Simulation summary

- Ga4Au2Sc (space group R-3m, rhombohedral): r2SCAN+SOC volume of the conventional unit cell (hexagonal axes) 374.6 Å³, number of atoms in the cell 21, volume per atom 17.84 Å³
- EuGe2-type calcium disilicide: GGA-PBEsol volume of the conventional unit cell 62.48 Å³, number of atoms in the cell 3
- AlSc2N3 (space group C2/c, monoclinic): HSE06 hybrid DFT volume of the conventional unit cell 248.7 Å³, number of atoms in the cell 24
- KAuI2 (potassium diiodoaurate(I)) (space group I4/mcm, tetragonal): r2SCAN meta-GGA volume of the conventional unit cell 644.2 Å³, number of atoms in the cell 16, volume per atom 40.26 Å³
- ZnMn (space group Pm-3m, cubic): r2SCAN meta-GGA (remark: doubtful) volume of the conventional unit cell (2 atoms) 28.50 Å³
- PbZnS2 (space group P4/mmm, tetragonal): GGA-PBE volume of the conventional unit cell (4 atoms) 89.44 Å³
- Bi2MgEu (space group Fmmm, orthorhombic): GGA-PBEsol volume of the conventional unit cell 918.8 Å³, number of formula units Z 8
- Pd3Sc2Mg (space group P-3m1, trigonal): r2SCAN meta-GGA volume of the conventional unit cell (12 atoms) 207.1 Å³
- VSb (space group Pmma): r2SCAN+rVV10 volume of the conventional unit cell (Z = 4) 161.0 Å³
- UTcC2 (space group Pnma): GGA-PBEsol volume of the conventional unit cell (Z = 4) 189.1 Å³
- ScN6 (space group P63/m): r2SCAN meta-GGA volume of the conventional unit cell (Z = 2) 204.4 Å³, volume per atom 14.60 Å³
- GaIn2As3 (space group C2/m, monoclinic): SevenNet-0 (machine-learned potential) (remark: doubtful: this method may have relaxed the cell to another structure than the given one) volume of the conventional unit cell (24 atoms) 561.4 Å³
- Bi4Te5S (space group Cm): r2SCAN+rVV10 volume of the conventional unit cell 672.4 Å³, number of formula units Z 2, volume per atom 33.62 Å³
- RuSr2N2 (space group C2/m, monoclinic): r2SCAN meta-GGA volume of the conventional unit cell (20 atoms) 370.0 Å³
- BiAu3 (space group Fm-3m, cubic): GGA-PBEsol volume of the conventional unit cell (16 atoms) 319.0 Å³
- LaH3 (lanthanum(III) hydride) (space group P63/mmc, hexagonal): GGA-PBEsol volume of the conventional unit cell (8 atoms) 95.11 Å³
- SnCuPdSb (space group P3m1, trigonal): PET-MAD-S 1.6 (machine-learned potential) volume of the conventional unit cell (Z = 1) 78.79 Å³
- TaTiC (space group P3m1, trigonal): r2SCAN meta-GGA volume of the conventional unit cell (3 atoms) 40.22 Å³
- rutile stannic oxide (space group P42/mnm, tetragonal): GGA-PBE volume of the conventional unit cell 78.06 Å³, number of formula units Z 2
- ordered Mg0.75Hg0.25Te0.25Se0.75 (space group R3m, rhombohedral): PET-OMat-S (machine-learned potential) volume of the conventional unit cell (hexagonal axes) 708.8 Å³, number of atoms in the cell 24
- Cu2Pd10Re3Ti (space group Pmmm, orthorhombic): SevenNet-l3i5 (machine-learned potential) volume of the conventional unit cell (Z = 1) 238.6 Å³, volume per atom 14.91 Å³
- Pb4MgS5 (space group Immm, orthorhombic): PET-MAD-S 1.6 (machine-learned potential) volume of the conventional unit cell 501.2 Å³, number of formula units Z 2
- SnMn3 (space group Pm-3n, cubic): SevenNet-0 (machine-learned potential) (remark: not the ground state) volume of the conventional unit cell (Z = 2) 112.5 Å³
- Ba2Sb2O7 (space group Imma, orthorhombic): r2SCAN+rVV10 volume of the conventional unit cell 645.9 Å³, number of formula units Z 4